Simulation summary

Li2AlF6 (space group P42/mnm)
functional: DFT-r2SCAN
energy above hull: 91 meV/atom
cohesive energy: 4.40 eV/atom
states at Fermi level: 0.52 per eV per atom
unenhanced Sommerfeld coefficient: 11.07 mJ/(mol K²)
density: 2.88 g/cm³

monoclinic InGa2PAs2 (space group Cm)
functional: DFT-PBEsol
lowest optical phonon at the zone centre (negative if imaginary): 60.09 cm⁻¹
mean linear thermal expansion coefficient at 300 K: 5.115 10⁻⁶/K
mean Grüneisen parameter at 300 K: 0.642
heat capacity at constant pressure at 300 K: 138.60 J/(mol K)
entropy at 298.15 K: 199.74 J/(mol K)

CaZn (space group Cmcm)
functional: DFT-r2SCAN
vibrational entropy (50 K): 10.4 J/(mol K)
vibrational entropy (100 K): 31.2 J/(mol K)
vibrational entropy (200 K): 61.2 J/(mol K)
vibrational entropy (298 K): 80.2 J/(mol K)
vibrational entropy (600 K): 114.6 J/(mol K)
vibrational entropy (1000 K): 139.8 J/(mol K)
measured: standard entropy = 66.6 J/(mol K) (δ, 298 K)

Ga2SbP (space group P-4m2)
functional: r²SCAN+rVV10
isochoric heat capacity (50 K): 27.2 J/(mol K)
isochoric heat capacity (100 K): 56.4 J/(mol K)
isochoric heat capacity (200 K): 83.2 J/(mol K)
isochoric heat capacity (298 K): 91.6 J/(mol K)
isochoric heat capacity (600 K): 97.6 J/(mol K)
isochoric heat capacity (1000 K): 98.8 J/(mol K)

cubic BaIrIn3 (space group Pm-3m)
functional: DFT-r2SCAN
energy above hull: 51 meV/atom
cohesive energy: 3.71 eV/atom
states at Fermi level: 0.34 per eV per atom
unenhanced Sommerfeld coefficient: 3.95 mJ/(mol K²)
density: 7.98 g/cm³
formation energy with spin-orbit coupling: -0.442 eV/atom

orthorhombic MnPd6Au3 (space group Pbam)
functional: DFT-r2SCAN
energy above hull: 46 meV/atom
cohesive energy: 3.99 eV/atom
states at Fermi level: 0.54 per eV per atom
unenhanced Sommerfeld coefficient: 12.8 mJ/(mol K²)
density: 13.57 g/cm³
formation energy with spin-orbit coupling: -0.183 eV/atom

tetragonal Zr4PdZn3 (space group P4/mmm)
functional: DFT-r2SCAN
energy above hull: 34 meV/atom
cohesive energy: 4.29 eV/atom
states at Fermi level: 0.49 per eV per atom
unenhanced Sommerfeld coefficient: 9.36 mJ/(mol K²)
density: 7.54 g/cm³

orthorhombic CsBi2Cl8 (space group Cmmm)
functional: r²SCAN+rVV10
energy above hull: 40 meV/atom
cohesive energy: 2.84 eV/atom
states at Fermi level: 0.04 per eV per atom
unenhanced Sommerfeld coefficient: 1.1 mJ/(mol K²)
density: 4.44 g/cm³
formation energy with spin-orbit coupling: -1.267 eV/atom